r²SCAN+rVV10 gives Rb3CmBr6 in P2_1/c a closest curium–bromine separation of 2.85 angstrom and a minimum Rb–Br interatomic distance of 3.31 angstrom.
r2SCAN predicts that Sr4PtO6 in R-3c has a minimum Pt–O interatomic distance of 2.07 angstrom and a minimum Sr–O interatomic distance of 2.46 angstrom.
r2SCAN predicts that BaAg2MgV2O8 in P-3 has a minimum V–O interatomic distance of 1.68 angstrom, a minimum Mg–O interatomic distance of 2.08 angstrom, a minimum Ag–O interatomic distance of 2.33 angstrom and a minimum Ba–O interatomic distance of 2.86 angstrom.
r2SCAN predicts that Na2TlSbF6 in R3 has a minimum Sb–F interatomic distance of 2.05 angstrom, a minimum Na–F interatomic distance of 2.22 angstrom and a minimum Tl–F interatomic distance of 2.68 angstrom.
r2SCAN gives Rb2NpF8 in I4/mmm a minimum Np–F interatomic distance of 2.12 angstrom and a minimum Rb–F interatomic distance of 2.86 angstrom.
r2SCAN predicts that BaAgAu4In2 in R-3m has a minimum Au–In interatomic distance of 2.81 angstrom, a minimum Ag–Au interatomic distance of 2.84 angstrom and a minimum Ba–Au interatomic distance of 3.40 angstrom.
r²SCAN+rVV10 gives C28H32NiP2S2 in P-1 a minimum C–H interatomic distance of 1.08 angstrom, a nearest-neighbour C–C distance of 1.39 angstrom, a minimum C–S interatomic distance of 1.76 angstrom, a minimum C–P interatomic distance of 1.82 angstrom and a minimum Ni–S interatomic distance of 2.18 angstrom.
r2SCAN predicts that Ac2Ag2In in Cmmm has a nearest-neighbour Ag–Ag distance of 2.85 angstrom, a minimum Ag–In interatomic distance of 3.09 angstrom and a minimum Ac–Ag interatomic distance of 3.34 angstrom.
r²SCAN+rVV10 gives K2Pu2Cl7 in Cmmm a minimum Pu–Cl interatomic distance of 2.84 angstrom and a minimum K–Cl interatomic distance of 3.02 angstrom.
r²SCAN+rVV10 gives LaBiOTe2 in P4/nmm a minimum La–O interatomic distance of 2.43 angstrom and a minimum Bi–Te interatomic distance of 2.85 angstrom.
r2SCAN predicts that LaMgAg2 in P6_3/mmc has a minimum Mg–Ag interatomic distance of 2.90 angstrom and a minimum La–Ag interatomic distance of 3.12 angstrom.
r2SCAN predicts that SrAl2Sn2 in P-3m1 has a minimum Al–Sn interatomic distance of 2.75 angstrom and a minimum Sr–Sn interatomic distance of 3.36 angstrom.
r2SCAN gives Pd14CuAg in Amm2 a minimum Pd–Cu interatomic distance of 2.72 angstrom, a nearest-neighbour Pd–Pd distance of 2.72 angstrom and a minimum Cu–Ag interatomic distance of 2.75 angstrom.
r2SCAN predicts that Ca2RhGe in Amm2 has a minimum Rh–Ge interatomic distance of 2.40 angstrom, a minimum Ca–Ge interatomic distance of 3.04 angstrom and a minimum Ca–Rh interatomic distance of 3.05 angstrom.
r2SCAN predicts that Sr2PdSn6 in Amm2 has a minimum Pd–Sn interatomic distance of 2.65 angstrom, a nearest-neighbour Sn–Sn distance of 2.84 angstrom and a minimum Sr–Sn interatomic distance of 3.44 angstrom.
r2SCAN gives ScCoPtSn in F-43m a minimum Co–Sn interatomic distance of 2.79 angstrom, a minimum Pt–Sn interatomic distance of 2.79 angstrom and a minimum Sc–Co interatomic distance of 2.79 angstrom.
r2SCAN gives Rh2TiS4 in C2/m a minimum Rh–S interatomic distance of 2.34 angstrom and a minimum Ti–S interatomic distance of 2.46 angstrom.
r2SCAN predicts that YScPdAg in P4mm has a minimum Sc–Pd interatomic distance of 2.85 angstrom, a minimum Sc–Ag interatomic distance of 2.94 angstrom and a minimum Y–Pd interatomic distance of 3.06 angstrom.
r²SCAN+rVV10 gives C18H10O3S3 in P-1 a minimum C–H interatomic distance of 1.08 angstrom, a minimum C–O interatomic distance of 1.22 angstrom, a nearest-neighbour C–C distance of 1.38 angstrom and a minimum C–S interatomic distance of 1.70 angstrom.
r2SCAN gives Cr2MnPd9 in P4/mmm a minimum Cr–Pd interatomic distance of 2.75 angstrom, a minimum Mn–Pd interatomic distance of 2.75 angstrom and a nearest-neighbour Pd–Pd distance of 2.75 angstrom.
r²SCAN+rVV10 predicts that C13H13BrO4S in P-1 has a minimum C–H interatomic distance of 1.08 angstrom, a minimum C–O interatomic distance of 1.21 angstrom, a nearest-neighbour C–C distance of 1.36 angstrom, a minimum O–S interatomic distance of 1.51 angstrom and a minimum C–Br interatomic distance of 1.91 angstrom.
r²SCAN+rVV10 predicts that K2TiTeSe2 in Cmcm has a minimum Ti–Se interatomic distance of 2.52 angstrom, a minimum Ti–Te interatomic distance of 2.57 angstrom and a minimum K–Se interatomic distance of 3.29 angstrom.
r²SCAN+rVV10 predicts that Tl3Ce3PuS8 in R-3m has a minimum Pu–S interatomic distance of 2.77 angstrom, a minimum Ce–S interatomic distance of 2.82 angstrom and a minimum Tl–S interatomic distance of 3.23 angstrom.
r²SCAN+rVV10 gives K2NaUSe4 in P2/m a minimum U–Se interatomic distance of 2.67 angstrom, a minimum Na–Se interatomic distance of 2.95 angstrom and a minimum K–Se interatomic distance of 3.18 angstrom.
r2SCAN predicts that CsSc3(SeO3)2F6 in P-3m1 has a minimum Se–O interatomic distance of 1.70 angstrom, a minimum Sc–F interatomic distance of 2.02 angstrom, a minimum Sc–O interatomic distance of 2.06 angstrom and a minimum Cs–O interatomic distance of 3.39 angstrom.
r2SCAN predicts that MgRuSn in Imma has a minimum Mg–Ru interatomic distance of 2.70 angstrom and a minimum Ru–Sn interatomic distance of 2.70 angstrom.
r²SCAN+rVV10 predicts that NaAg2CeCl8 in P2/m has a minimum Ag–Cl interatomic distance of 2.51 angstrom, a minimum Ce–Cl interatomic distance of 2.60 angstrom and a minimum Na–Cl interatomic distance of 2.71 angstrom.
r2SCAN gives Mo6ZnSi in Pm-3 a nearest-neighbour Mo–Mo distance of 2.44 angstrom, a minimum Mo–Si interatomic distance of 2.74 angstrom and a minimum Mo–Zn interatomic distance of 2.74 angstrom.
r2SCAN predicts that BaHf(PO4)2 in P-3m1 has a minimum P–O interatomic distance of 1.50 angstrom, a minimum Hf–O interatomic distance of 2.05 angstrom and a minimum Ba–O interatomic distance of 2.95 angstrom.
r2SCAN predicts that KCa2PuO6 in R3 has a minimum Pu–O interatomic distance of 1.99 angstrom, a minimum Ca–O interatomic distance of 2.29 angstrom and a minimum K–O interatomic distance of 2.54 angstrom.
r²SCAN+rVV10 predicts that Fr4TlBr5 in I4 has a minimum Tl–Br interatomic distance of 3.12 angstrom and a minimum Fr–Br interatomic distance of 3.60 angstrom.
r2SCAN gives Hf3Ga3Al in Cmcm a nearest-neighbour Ga–Ga distance of 2.45 angstrom, a minimum Ga–Al interatomic distance of 2.53 angstrom and a minimum Hf–Ga interatomic distance of 2.69 angstrom.